Calculated properties

Antimony on the sulfur site in Sb2S3 (space group C2/m, monoclinic) (site 4i at 0.43 0 0.15, in the growth that favours it most) was studied in r²SCAN+rVV10 with HSE06 band edges, where its ΔHf (EF = E_VBM + Eg/2) equals 0.26 eV.

Within r²SCAN+rVV10 with HSE06 band edges, a sulfur-site vacancy in BaAu2SnS4 (space group C2221, orthorhombic) (site 8c at 0.21 0.49 0.32, in the growth that favours it most) (remark: further charges may be stable) is found to have a ΔHf (EF = E_VBM + Eg/2) of 1.36 eV.

Carbon on the sulfur site in B2CS (space group I-42d, tetragonal) (in the growth that favours it most) was studied in r²SCAN with HSE06 band edges, where its ΔHf (EF = E_VBM + Eg/2) equals 1.69 eV.

C on O's site in B6O (space group R-3m) (in the growth that favours it most) was studied in r²SCAN with HSE06 band edges (remark: further charges may be stable), where its ΔHf (EF = E_VBM + Eg/2) equals 0.34 eV.

A tellurium-on-bismuth substitution in alpha-Mg3Bi2 (space group P-3m1, trigonal) (in the growth that favours it most) was studied in r²SCAN+rVV10 with HSE06 band edges, where its ΔHf (EF = E_VBM + Eg/2) equals 0.22 eV.

Within r²SCAN with HSE06 band edges, cadmium on the zinc site in ordered Cd0.2Zn0.8S (space group P3m1, trigonal) (site 1b at 1/3 2/3 0.1, in the growth that favours it most) is found to have a ΔHf (EF = E_VBM + Eg/2) of 0.06 eV.

Within r²SCAN with HSE06 band edges, a lithium interstitial defect in Y2S3 (space group Pnma, orthorhombic) (in the growth that favours it most) is found to have a ΔHf (EF = E_VBM + Eg/2) of -0.54 eV.

Within r²SCAN+rVV10 with HSE06 band edges, an aluminum-on-tin substitution in chalcopyrite MgSnAs2 (space group I-42d, tetragonal) (in the growth that favours it most) is found to have a ΔHf (EF = E_VBM + Eg/2) of 0.50 eV.

Within r²SCAN+rVV10 with HSE06 band edges, a silicon-on-aluminum substitution in Ag2Al2TeSe3 (space group C2, monoclinic) (in the growth that favours it most) (remark: further charges may be stable) is found to have a ΔHf (EF = E_VBM + Eg/2) of 0.62 eV.

Within r²SCAN with HSE06 band edges, a lithium-on-magnesium substitution in wurtz-stannite Cu2MgSiS4 (in the growth that favours it most) is found to have a ΔHf (EF = E_VBM + Eg/2) of -0.49 eV.

A nitrogen-on-selenium substitution in MgCd2ZnSe4 (space group I-4, tetragonal) (in the growth that favours it most) was studied in r²SCAN+rVV10 with HSE06 band edges, where its ΔHf (EF = E_VBM + Eg/2) equals 2.43 eV.

Within r²SCAN+rVV10 with HSE06 band edges, In on Se's site in Mg2In2Se5 (space group P-3m1) (site 2d at 1/3 2/3 0.4, in the growth that favours it most) (remark: further charges may be stable) is found to have a ΔHf (EF = E_VBM + Eg/2) of 2.55 eV.

Within r²SCAN with HSE06 band edges, an oxygen-site vacancy in melilite-type Ba2MgGe2O7 (site 4e at 0.36 0.86 0.73, in the growth that favours it most) (remark: further charges may be stable) is found to have a ΔHf (EF = E_VBM + Eg/2) of 0.55 eV.

A nitrogen-on-oxygen substitution in YBiO3 (space group R3c, rhombohedral) (in the growth that favours it most) was studied in r²SCAN with HSE06 band edges (remark: further charges may be stable), where its ΔHf (EF = E_VBM + Eg/2) equals 2.85 eV.

Selenium on the zinc site in ordered ZnTe0.5Se0.5 (space group P-4m2, tetragonal) (in the growth that favours it most) was studied in r²SCAN+rVV10 with HSE06 band edges (remark: further charges may be stable), where its ΔHf (EF = E_VBM + Eg/2) equals 2.18 eV.

Within r²SCAN with HSE06 band edges, a cobalt-on-germanium substitution in zinc blende Ge0.5Si0.5 (in the growth that favours it most) is found to have a ΔHf (EF = E_VBM + Eg/2) of 2.73 eV.